First-principles data

MACE-MPA-0 (machine-learned potential) predicts that FeNiB₂ [No. 26] has a cell volume of 62.92 Å³, a number of atoms in the cell of 8 and a volume per atom of 7.865 Å³.
GFN1-xTB (tight binding) predicts that Ge [Ia-3] has a cell volume of 361.1 Å³ and a number of atoms in the cell of 16.
PBE predicts that Föppl-structure LiO has a cell volume (8 atoms) of 68.09 Å³.
LAK gives SnHfO4 [Pnc2] a cell volume of 146.2 Å³ and a number of formula units Z of 2.
MS-B86bl predicts that Nb₄Ga₃Al [No. 25] has a cell volume of 132.4 Å³ and a number of atoms in the cell of 8.
PBEsol gives Rb₂NaBaF₆ [No. 225] a cell volume (40 atoms) of 806.2 Å³ and a volume per atom of 20.15 Å³.
PBE gives AlAs a cell volume (Z = 4) of 188.4 Å³ and a volume per atom of 23.54 Å³.
PET-OMat-S (machine-learned potential) predicts that TlGa2As3 [I-4m2] has a cell volume (12 atoms) of 316.5 Å³.
PET-OMAD-S (machine-learned potential) predicts that Al₂AsN [No. 216] has a cell volume of 1041 Å³, a number of atoms in the cell of 64 and a volume per atom of 16.27 Å³.
PET-OMat-S+D3(BJ) (machine-learned potential) predicts that InBiSb₆Te₁₂ [No. 6] has a cell volume (20 atoms) of 635.6 Å³.
LDA predicts that GeSb2Se4 [R-3m] has a cell volume (hexagonal axes, 21 atoms) of 509.3 Å³.
r²SCAN gives Ba₂SrCa₇ [No. 65] a cell volume of 994.4 Å³ and a number of atoms in the cell of 20.